| formula | space group | functional | result |
|---|---|---|---|
| Ga2CdO4 | P-42m | HSE06 hybrid DFT | volume of the conventional unit cell 99.61 Å³; number of formula units Z 1; volume per atom 14.23 Å³ |
| Al3InAu2 | Fmm2 | MACE-MPA-0 (machine-learned potential) | conventional cell volume 456.1 Å³; number of formula units Z 4; volume per atom 19.01 Å³ |
| Y2KPS2 | P-3m1 | r2SCAN meta-GGA | cell volume (Z = 1) 149.6 Å³ |
| MoNi6Al | P4/mmm | HISS | unit cell volume (8 atoms) 88.32 Å³; volume per atom 11.04 Å³ |